zinc oxide (ZnO) in F-43m, cubic, Co<sub>Zn</sub> center, 1 in 16 by DFT-PBEsol → M<sub>tot</sub> per cell 3.074 Bohr magnetons, maximum site-projected spin moment 2.489 Bohr magnetons
akimotoite (magnesium metasilicate) in R-3, rhombohedral, Be<sub>Si</sub> center, 1 in 14 by DFT (r2SCAN) → M<sub>tot</sub> per cell 2 Bohr magnetons, maximum site-projected spin moment 0.463 Bohr magnetons